Simulation summary

According to r²SCAN+rVV10, LaBi$_3$ (I4/mmm, no. 139) has an interband ε2 (0.5 eV) of 70, an interband ε2 (0.75 eV) of 49, an interband ε2 (1 eV) of 50, an interband ε2 (1.25 eV) of 32, an interband ε2 (1.5 eV) of 22 and an interband ε2 (2 eV) of 15.
According to r2SCAN, Ba2CaAlSn2 (Ibam) has an interband ε2 (3 eV) of 15 and an interband ε2 (5 eV) of 4.2.
At the r2SCAN level, MnCo$_3$H$_4$ (Pm-3m, no. 221) shows an interband ε2 (3 eV) of 12 and an interband ε2 (5 eV) of 4.8.
According to r²SCAN+rVV10, CaRhSb$_2$ (R3m, no. 160) has an interband ε2 (3 eV) of 9.1 and an interband ε2 (5 eV) of 8.3.
According to r2SCAN, Pd$_5$Si (C2/m, no. 12) has an interband ε2 (0.5 eV) of 81, an interband ε2 (0.75 eV) of 63, an interband ε2 (1 eV) of 48, an interband ε2 (1.25 eV) of 36, an interband ε2 (1.5 eV) of 30 and an interband ε2 (2 eV) of 19.
According to r2SCAN, Y$_3$Zr$_2$NbN$_6$ (C2/m, no. 12) has an interband ε2 (3 eV) of 2.4 and an interband ε2 (5 eV) of 4.1.
At the r2SCAN level, Sr$_3$Au$_2$Sn (P4/mmm, no. 123) shows an interband ε2 (0.5 eV) of 47, an interband ε2 (0.75 eV) of 20, an interband ε2 (1 eV) of 12, an interband ε2 (1.25 eV) of 14, an interband ε2 (1.5 eV) of 14 and an interband ε2 (2 eV) of 8.4.
At the r2SCAN level, Y$_2$CuSi$_3$ (P6/mmm, no. 191) shows an interband ε2 (0.5 eV) of 27, an interband ε2 (0.75 eV) of 14, an interband ε2 (1 eV) of 14, an interband ε2 (1.25 eV) of 19, an interband ε2 (1.5 eV) of 23 and an interband ε2 (2 eV) of 25.
At the r2SCAN level, SrInGa$_3$ (Cmcm, no. 63) shows an interband ε2 (0.5 eV) of 24, an interband ε2 (0.75 eV) of 28, an interband ε2 (1 eV) of 32, an interband ε2 (1.25 eV) of 29, an interband ε2 (1.5 eV) of 28 and an interband ε2 (2 eV) of 28.
According to r2SCAN, Y$_2$IrSi (Amm2, no. 38) has an interband ε2 (0.5 eV) of 50, an interband ε2 (0.75 eV) of 40, an interband ε2 (1 eV) of 42, an interband ε2 (1.25 eV) of 32, an interband ε2 (1.5 eV) of 30 and an interband ε2 (2 eV) of 18.
At the r2SCAN level, PdPt$_4$InGe (P4/mmm, no. 123) shows an interband ε2 (0.5 eV) of 36, an interband ε2 (0.75 eV) of 24, an interband ε2 (1 eV) of 46, an interband ε2 (1.25 eV) of 55, an interband ε2 (1.5 eV) of 30 and an interband ε2 (2 eV) of 22.
According to r2SCAN, YAuZnIn (F-43m, no. 216) has an interband ε2 (0.5 eV) of 7.6, an interband ε2 (0.75 eV) of 12, an interband ε2 (1 eV) of 21, an interband ε2 (1.25 eV) of 37, an interband ε2 (1.5 eV) of 47 and an interband ε2 (2 eV) of 18.
According to r2SCAN, ScMn$_2$B$_2$ (I4/mmm, no. 139) has an interband ε2 (3 eV) of 16 and an interband ε2 (5 eV) of 7.5.
According to r2SCAN, YNiGa$_2$Al$_4$ (P4/mmm, no. 123) has an interband ε2 (0.5 eV) of 38, an interband ε2 (0.75 eV) of 39, an interband ε2 (1 eV) of 36, an interband ε2 (1.25 eV) of 28, an interband ε2 (1.5 eV) of 24 and an interband ε2 (2 eV) of 22.
At the r2SCAN level, Rh$_4$Zn$_3$Si (I4/mmm, no. 139) shows an interband ε2 (0.5 eV) of 14, an interband ε2 (0.75 eV) of 14, an interband ε2 (1 eV) of 15, an interband ε2 (1.25 eV) of 16, an interband ε2 (1.5 eV) of 17 and an interband ε2 (2 eV) of 16.
At the r2SCAN level, Ca$_2$AgGe (P4/mmm, no. 123) shows an interband ε2 (3 eV) of 6.7 and an interband ε2 (5 eV) of 4.3.
According to r²SCAN+rVV10, Ba2SrSiO (P4/mmm) has an interband ε2 (3 eV) of 8.3 and an interband ε2 (5 eV) of 5.5.
According to r2SCAN, LaMgSn (P6$_3$/mmc, no. 194) has an interband ε2 (3 eV) of 16 and an interband ε2 (5 eV) of 8.5.
At the r²SCAN+rVV10 level, MgBi$_2$ (Cmcm, no. 63) shows an interband ε2 (0.5 eV) of 72, an interband ε2 (0.75 eV) of 50, an interband ε2 (1 eV) of 53, an interband ε2 (1.25 eV) of 44, an interband ε2 (1.5 eV) of 25 and an interband ε2 (2 eV) of 18.
At the r2SCAN level, FeCo$_2$ (Cmmm, no. 65) shows an interband ε2 (3 eV) of 18 and an interband ε2 (5 eV) of 4.6.
At the r2SCAN level, Hf$_2$AgZn$_3$ (Fmmm, no. 69) shows an interband ε2 (0.5 eV) of 21, an interband ε2 (0.75 eV) of 13, an interband ε2 (1 eV) of 17, an interband ε2 (1.25 eV) of 21, an interband ε2 (1.5 eV) of 20 and an interband ε2 (2 eV) of 19.
At the r2SCAN level, Rh$_5$Cu$_2$SiB$_2$ (P4/mbm, no. 127) shows an interband ε2 (0.5 eV) of 87, an interband ε2 (0.75 eV) of 55, an interband ε2 (1 eV) of 29, an interband ε2 (1.25 eV) of 21, an interband ε2 (1.5 eV) of 18 and an interband ε2 (2 eV) of 17.
According to r2SCAN, CrNi4Cu (P4/mmm) has an interband ε2 (3 eV) of 14 and an interband ε2 (5 eV) of 7.1.
At the r2SCAN level, Mg$_3$NbRh$_4$ (I4/mmm, no. 139) shows an interband ε2 (0.5 eV) of 64, an interband ε2 (0.75 eV) of 44, an interband ε2 (1 eV) of 41, an interband ε2 (1.25 eV) of 30, an interband ε2 (1.5 eV) of 29 and an interband ε2 (2 eV) of 21.
At the r2SCAN level, Rh$_2$Ir$_7$Pt (P-1, no. 2) shows an interband ε2 (0.5 eV) of 183, an interband ε2 (0.75 eV) of 88, an interband ε2 (1 eV) of 56, an interband ε2 (1.25 eV) of 45, an interband ε2 (1.5 eV) of 40 and an interband ε2 (2 eV) of 34.
At the r2SCAN level, Ti$_2$TaAu (P4/mmm, no. 123) shows an interband ε2 (3 eV) of 15 and an interband ε2 (5 eV) of 8.5.
According to r2SCAN, FePd$_4$Cu$_5$ (P4/mmm, no. 123) has an interband ε2 (0.5 eV) of 47, an interband ε2 (0.75 eV) of 51, an interband ε2 (1 eV) of 37, an interband ε2 (1.25 eV) of 35, an interband ε2 (1.5 eV) of 30 and an interband ε2 (2 eV) of 21.
At the r2SCAN level, ThPt$_2$ (I4/mmm, no. 139) shows an interband ε2 (0.5 eV) of 5.3, an interband ε2 (0.75 eV) of 2.4, an interband ε2 (1 eV) of 1.3, an interband ε2 (1.25 eV) of 6.8, an interband ε2 (1.5 eV) of 18 and an interband ε2 (2 eV) of 24.
At the r2SCAN level, Sc$_5$SiS$_5$ (C2/m, no. 12) shows an interband ε2 (0.5 eV) of 3.7, an interband ε2 (0.75 eV) of 2.8, an interband ε2 (1 eV) of 3.0, an interband ε2 (1.25 eV) of 4.1, an interband ε2 (1.5 eV) of 6.6 and an interband ε2 (2 eV) of 6.6.
According to r2SCAN, Zr$_5$ZnSn$_3$ (P6$_3$/mcm, no. 193) has an interband ε2 (0.5 eV) of 60, an interband ε2 (0.75 eV) of 25, an interband ε2 (1 eV) of 19, an interband ε2 (1.25 eV) of 21, an interband ε2 (1.5 eV) of 21 and an interband ε2 (2 eV) of 17.
According to r2SCAN, Ni$_8$As$_2$P (C2/m, no. 12) has an interband ε2 (0.5 eV) of 78, an interband ε2 (0.75 eV) of 42, an interband ε2 (1 eV) of 36, an interband ε2 (1.25 eV) of 34, an interband ε2 (1.5 eV) of 29 and an interband ε2 (2 eV) of 18.
At the r2SCAN level, Mo$_3$Ni (Cmmm, no. 65) shows an interband ε2 (0.5 eV) of 77, an interband ε2 (0.75 eV) of 50, an interband ε2 (1 eV) of 41, an interband ε2 (1.25 eV) of 42, an interband ε2 (1.5 eV) of 41 and an interband ε2 (2 eV) of 34.